Computed values

| formula | space group | system | functional | remark | result |
|---|---|---|---|---|---|
| SrMg3SiN4 | I41/a | C on N's site, site 16f at 0.05 0.08 0.2, in the growth that favours it most | r²SCAN with HSE06 band edges | - | formation energy in the +1 charge state with the Fermi level at the valence band maximum 0.79 eV; formation energy in the 0 charge state with the Fermi level at the valence band maximum 1.77 eV; formation energy in the -1 charge state with the Fermi level at the valence band maximum 3.37 eV |
| Cu2TiTe3 | C2/m | Cu monovacancy, Wyckoff position 4i (0.29, 0, 0.57), at the chemical potential limit that most favours the defect | r²SCAN with HSE06 band edges | - | formation energy in the 0 charge state with the Fermi level at the valence band maximum 0.17 eV; formation energy in the -1 charge state with the Fermi level at the valence band maximum 0.18 eV |
| yavapaiite-type BaGe(PO4)2 | C2/m | Al on Ge's site, in the growth that favours it most | r²SCAN with HSE06 band edges | further charges may be stable | formation energy in the -1 charge state with the Fermi level at the valence band maximum 2.45 eV |
| Mg2Cd3Se5 | I-4m2 | N on the Se site, 4f site at (0, 0.5, 0.65), at the chemical potential limit giving the lowest defect formation energy | r²SCAN+rVV10 with HSE06 band edges | further charges may be stable | formation energy in the +3 charge state with the Fermi level at the valence band maximum 3.41 eV; formation energy in the +2 charge state with the Fermi level at the valence band maximum 3.21 eV; formation energy in the +1 charge state with the Fermi level at the valence band maximum 3.21 eV; formation energy in the 0 charge state with the Fermi level at the valence band maximum 3.17 eV; formation energy in the -1 charge state with the Fermi level at the valence band maximum 3.61 eV |
| marcasite-type ruthenium diantimonide | Pnnm | Se on the Sb site, in the growth limit that most favours this defect | r²SCAN with HSE06 band edges | further charges may be stable | formation energy in the +1 charge state with the Fermi level at the valence band maximum 0.11 eV |
| AgIn3P2Se2 | P-4m2 | Sr on the Ag site, in the growth limit that most favours this defect | r²SCAN+rVV10 with HSE06 band edges | - | formation energy in the +1 charge state with the Fermi level at the valence band maximum 0.59 eV; formation energy in the 0 charge state with the Fermi level at the valence band maximum 1.52 eV |
| KInBr4 (potassium tetrabromoindate) | Pnna | Ni on the In site, in the growth limit that most favours this defect | r²SCAN+rVV10 with HSE06 band edges | further charges may be stable | formation energy in the 0 charge state with the Fermi level at the valence band maximum 1.85 eV; formation energy in the -1 charge state with the Fermi level at the valence band maximum 4.01 eV; formation energy in the -2 charge state with the Fermi level at the valence band maximum 8.59 eV |
| stannite-type copper cadmium tin selenide | - | Cu monovacancy, in the growth limit that most favours this defect | r²SCAN with HSE06 band edges | - | formation energy in the 0 charge state with the Fermi level at the valence band maximum 0.65 eV; formation energy in the -1 charge state with the Fermi level at the valence band maximum 0.69 eV |
| Ag2CuAsO4 | P1 | Cu-on-Ag antisite defect, 1a site (0, 0, 0), most favorable growth conditions for the defect | r²SCAN with HSE06 band edges | - | formation energy in the 0 charge state with the Fermi level at the valence band maximum 0.76 eV |
| Ba2CaAl2As4 | C2/m | Ca monovacancy, in the growth limit that most favours this defect | r²SCAN+rVV10 with HSE06 band edges | further charges may be stable | formation energy in the +2 charge state with the Fermi level at the valence band maximum 1.83 eV; formation energy in the 0 charge state with the Fermi level at the valence band maximum 2.13 eV; formation energy in the -2 charge state with the Fermi level at the valence band maximum 3.13 eV |
| Mg2TeS | P3m1 | H interstitial defect, in the growth limit that most favours this defect | r²SCAN+rVV10 with HSE06 band edges | - | formation energy in the +1 charge state with the Fermi level at the valence band maximum 0.77 eV; formation energy in the -1 charge state with the Fermi level at the valence band maximum 3.06 eV |
| rocksalt yttrium nitride | Fm-3m | native N interstitial, in the growth limit that most favours this defect | r²SCAN with HSE06 band edges | - | formation energy in the +1 charge state with the Fermi level at the valence band maximum 2.89 eV; formation energy in the 0 charge state with the Fermi level at the valence band maximum 3.54 eV; formation energy in the -1 charge state with the Fermi level at the valence band maximum 4.40 eV |
| α-silver gallium oxide | R-3m | Ag monovacancy, chemical potentials set by the host's decomposition products | r²SCAN with HSE06 band edges | - | formation energy in the 0 charge state with the Fermi level at the valence band maximum 2.15 eV; formation energy in the -1 charge state with the Fermi level at the valence band maximum 2.24 eV |
| SrCa2P2 | P-3m1 | Ca monovacancy, in the growth limit that most favours this defect | r²SCAN+rVV10 with HSE06 band edges | - | formation energy in the -2 charge state with the Fermi level at the valence band maximum 4.22 eV |
| In6TeO12 | R-3 | In monovacancy, in the growth limit that most favours this defect | r²SCAN with HSE06 band edges | further charges may be stable | formation energy in the +3 charge state with the Fermi level at the valence band maximum 2.70 eV; formation energy in the +2 charge state with the Fermi level at the valence band maximum 3.10 eV; formation energy in the +1 charge state with the Fermi level at the valence band maximum 4.19 eV; formation energy in the 0 charge state with the Fermi level at the valence band maximum 5.95 eV; formation energy in the -1 charge state with the Fermi level at the valence band maximum 7.89 eV; formation energy in the -2 charge state with the Fermi level at the valence band maximum 9.74 eV |
| CaNb2O4 | Pbcm | Cl on the O site, 4d site at (0.49, 0.64, 0.25), at the chemical potential limit giving the lowest defect formation energy | r²SCAN with HSE06 band edges | further charges may be stable | formation energy in the 0 charge state with the Fermi level at the valence band maximum 2.69 eV; formation energy in the -1 charge state with the Fermi level at the valence band maximum 3.74 eV |